Computed values

DFT (r2SCAN) predicts that Ag$_6$SeF$_{12}$ (R$\bar{3}$, rhombohedral) has a Se–F nearest-neighbor distance of 1.94 angstrom and an Ag–F nearest-neighbor distance of 2.19 angstrom.
DFT (r2SCAN) predicts that VAl$_{12}$ (Im$\bar{3}$, cubic) (remark: metallic, and in good metals electrons carry most of the heat) has a B/G of 1.72, a longitudinal elastic wave velocity (v$_l$) of 7.40 km/s, a transverse wave speed c$_T$ of 4.23 km/s, an average elastic wave velocity v$_m$ of 4.70 km/s, a Debye temperature (Θ$_D$) of 551 K and a minimum lattice thermal conductivity of 1.4 W/(m K).
DFT (r2SCAN) gives SrMg$_2$InSn$_2$ (P$\bar{3}$m1, trigonal) a CIELAB lightness L* of 85, a redness (a*) of -2, a CIELAB b* (+ yellow, − blue) of 1 and a CIELAB chroma C* of 2.
DFT (r2SCAN) gives YAuSb (P6$_3$/mmc, hexagonal) an imaginary part of the dielectric constant due to interband transitions at 0.5 eV of 12, an imaginary part of the dielectric constant due to interband transitions at 0.75 eV of 11, an imaginary part of the dielectric constant due to interband transitions at 1 eV of 22, an imaginary part of the dielectric constant due to interband transitions at 1.25 eV of 25, an imaginary part of the dielectric constant due to interband transitions at 1.5 eV of 23 and an imaginary part of the dielectric constant due to interband transitions at 2 eV of 22.
DFT (r2SCAN) predicts that Ca3Rh4Al12 (P63/mmc) has an unscreened plasma energy of the conduction electrons of 2.22 eV, a lowest bare plasma energy over all polarisations of 1.74 eV, a lowest plasmon energy ħω_pl of 16.13 eV, a percentage of solar radiation absorbed by an opaque slab of 48 %, a visible light transmittance of a 10 nm film of 24 % and a bandwidth of hyperbolic dispersion of 0.00 eV.
DFT (r2SCAN) gives BeSnN$_2$ (I$\bar{4}$2d, tetragonal) a maximum longitudinal piezoelectric modulus e of 0.20 C m⁻², a piezoelectric coefficient d$_{33}$ maximized over crystal orientation of 0.7 pC/N, a maximum piezoelectric strain constant in shear of 3.0 pC/N, a magnitude of d$_h$ of 0.0 pC/N, a max. longitudinal piezo voltage constant g of 7.0 mV m/N and a maximum thickness-mode electromechanical coupling coefficient k_t² of 0.1 %.
r2SCAN+rVV10 gives ThNBr (P4/nmm, tetragonal) (600 K) a median heat-carrier speed in the most thermally conductive direction of 2.1 km/s and a median lifetime of heat-carrying phonons along the direction of highest thermal conductivity of 4.3 ps.
DFT (r2SCAN) predicts that Au2Zn2Ga (Pmmn) has a DOS at the Fermi level (SOC included) of 0.30 per eV per atom.